r²SCAN predicts that fergusonite LuNbO4 (C2/c) (at 300 K) has a cubic force at classical thermal amplitudes (% of harmonic) of 14, a four-phonon share of heat-carrying phonon scattering in per cent of 7 and a tunnelling contribution as a percentage of thermal conductivity of 8.
r2SCAN+rVV10 gives AgInSnSe₄ (Imma) (T/K = 300) a cubic force at classical thermal amplitudes (% of harmonic) of 21, a four-phonon share of heat-carrying phonon scattering in per cent of 12 and a tunnelling contribution as a percentage of thermal conductivity of 12.
r2SCAN+rVV10 predicts that Ba₂ZnAsN (P2₁/m) (T/K = 300) has a cubic force at classical thermal amplitudes (% of harmonic) of 21, a four-phonon share of heat-carrying phonon scattering in per cent of 7 and a tunnelling contribution as a percentage of thermal conductivity of 4.
r²SCAN predicts that SrSc₂O₄ (Cmcm) (T/K = 600) has a cubic force at classical thermal amplitudes (% of harmonic) of 20, a four-phonon share of heat-carrying phonon scattering in per cent of 10 and a tunnelling contribution as a percentage of thermal conductivity of 15.
r2SCAN+U+rVV10 gives LiCrBr₄ (P2/m) (T/K = 300) a cubic force at classical thermal amplitudes (% of harmonic) of 19, a four-phonon share of heat-carrying phonon scattering in per cent of 10 and a tunnelling contribution as a percentage of thermal conductivity of 4.
r²SCAN gives SmBO3 (P-1) (at 300 K) a cubic force at classical thermal amplitudes (% of harmonic) of 13, a four-phonon share of heat-carrying phonon scattering in per cent of 11 and a tunnelling contribution as a percentage of thermal conductivity of 12.
r²SCAN predicts that PbTi3O7 (P21/m) (at 300 K) has a cubic force at classical thermal amplitudes (% of harmonic) of 14, a four-phonon share of heat-carrying phonon scattering in per cent of 11 and a tunnelling contribution as a percentage of thermal conductivity of 29.
r2SCAN+rVV10 gives Ga₄SbAs₃ (P4̄3m) (T/K = 300) a cubic force at classical thermal amplitudes (% of harmonic) of 17, a four-phonon share of heat-carrying phonon scattering in per cent of 11 and a tunnelling contribution as a percentage of thermal conductivity of 1.